PBEsol+DMFT run on NbAuAl (space group P63/mmc) finished: linear specific heat coefficient γ = 6.267 mJ/(mol K²)
PBEsol+DMFT run on hexagonal Nb2ZnC (space group P6_3/mmc), +1% isotropic strain within the (10-10) plane finished: linear specific heat coefficient γ = 2.772 mJ/(mol K²)
PBEsol+DMFT run on hexagonal Ti4ZnInO2 (space group P-6m2), +1.2% isotropic strain within the (10-10) plane finished: linear specific heat coefficient γ = 21.496 mJ/(mol K²)
PBEsol+DMFT run on WCo4Al (space group P-3m1), (10-10) surface, 12.0 Å film finished: linear specific heat coefficient γ = 46.860 mJ/(mol K²)
PBEsol+DMFT run on (001)-oriented tetragonal Pt2Ni surface (space group I4_1/amd), 17.1 Å thick finished: linear specific heat coefficient γ = 27.021 mJ/(mol K²)
PBEsol+DMFT run on orthorhombic Nb3ReS6Se2 (space group Imm2) finished: linear specific heat coefficient γ = 14.45 mJ/(mol K²)
PBEsol+DMFT run on (110)-oriented tetragonal ordered TiIn0.5Al0.5 surface (space group P4/mmm), 4.1 Å thick finished: linear specific heat coefficient γ = 34.68 mJ/(mol K²)
PBEsol+DMFT run on (110)-oriented tetragonal SrZrPd2 surface (space group P4/mmm), 4.8 Å thick finished: linear specific heat coefficient γ = 6.568 mJ/(mol K²)
PBEsol+DMFT run on orthorhombic MoAg3S4 (space group Fmm2) finished: linear specific heat coefficient γ = 14.592 mJ/(mol K²)
PBEsol+DMFT run on cubic Fe7Al (space group Fm-3m), cell parameters taken from Ni7Al finished: linear specific heat coefficient γ = 96.56 mJ/(mol K²)
PBEsol+DMFT run on cubic MoMnAs (space group P-43m), uniaxial [110] strain of -0.75% finished: linear specific heat coefficient γ = 2.229 mJ/(mol K²)
PBEsol+DMFT run on trigonal Hf2VS3Te3 (space group P3m1) finished: linear specific heat coefficient γ = 58.887 mJ/(mol K²)